DFT results

monoclinic As2Ge3P (space group C2/m, No. 12), temperature: 300; Boltzmann equation in the hybrid HSE06+D3 (remark: relaxed again to an a axis 9% shorter than its try's); mean lattice thermal conductivity at 300 K by the Boltzmann equation in HSE06 15.29 W/(m K); lattice thermal conductivity in its worst direction at 300 K by the Boltzmann equation in HSE06 3.92 W/(m K); ratio of the best direction's lattice thermal conductivity to the worst's at 300 K by the Boltzmann equation in HSE06 7.25; mean width of the phonons, as a share of their frequency, at 300 K by the Boltzmann equation in HSE06 0.38 %; share of the lattice thermal conductivity that is tunnelling between modes at 300 K by the Boltzmann equation in HSE06 0.35 %
rhombohedral AlAsBePo (space group R3m, No. 160), temperature: 300; Boltzmann equation in the hybrid HSE06; mean lattice thermal conductivity at 300 K by the Boltzmann equation in HSE06 49.28 W/(m K); lattice thermal conductivity in its worst direction at 300 K by the Boltzmann equation in HSE06 36.86 W/(m K); ratio of the best direction's lattice thermal conductivity to the worst's at 300 K by the Boltzmann equation in HSE06 1.51; mean width of the phonons, as a share of their frequency, at 300 K by the Boltzmann equation in HSE06 0.30 %; share of the lattice thermal conductivity that is tunnelling between modes at 300 K by the Boltzmann equation in HSE06 0.00 %
HgTe (space group F-43m), temperature: 300; Boltzmann equation in the hybrid HSE06 (remark: without scattering by electrons); mean lattice thermal conductivity at 300 K by the Boltzmann equation in HSE06 2.45 W/(m K); lattice thermal conductivity in its worst direction at 300 K by the Boltzmann equation in HSE06 2.45 W/(m K); ratio of the best direction's lattice thermal conductivity to the worst's at 300 K by the Boltzmann equation in HSE06 1.00; vs measured: thermal conductivity = 2 W/(m K) (sphalerite, 300 K)
tetradymite-type Sb2Te2Se (space group R-3m), temperature: 300; Boltzmann equation in the hybrid HSE06+D3 (remark: k-mesh untested); mean lattice thermal conductivity at 300 K by the Boltzmann equation in HSE06 2.39 W/(m K); lattice thermal conductivity in its worst direction at 300 K by the Boltzmann equation in HSE06 0.72 W/(m K); ratio of the best direction's lattice thermal conductivity to the worst's at 300 K by the Boltzmann equation in HSE06 4.50